Simulation summary

Crystal, Symmetry, Method, Result
LaZn13, Fm-3c, r²SCAN, unit-cell volume 1749 Å³; number of atoms in the cell 112
GeSe2, R-3m, rev-vdW-DF2, "cell volume (hexagonal axes, 9 atoms) 210.5 Å³; volume per atom 23.39 Å³"
Cr4N3, I4/mmm, PET-OMat-S (machine-learned potential), volume of the conventional unit cell (Z = 2) 128.4 Å³; volume per atom 9.174 Å³
ordered CoGe0.5Si0.5, P21/m, SevenNet-0 (machine-learned potential), volume of the unit cell (8 atoms) 98.98 Å³; volume per atom 12.37 Å³
ScLiZnAl, F-43m, HSE06, unit cell volume 260.0 Å³; number of formula units Z 4; volume per atom 16.25 Å³
Ca2GeP2, Cmc21, mBEEF, unit cell volume 458.4 Å³; number of atoms in the cell 20
RhIrPt2, F222, SCAN+rVV10, cell volume V 225.2 Å³; number of formula units Z 4
Zn2Ge2AsP2Sb, P1, PET-MAD-S 1.6 (machine-learned potential), volume of the conventional unit cell (8 atoms) 180.0 Å³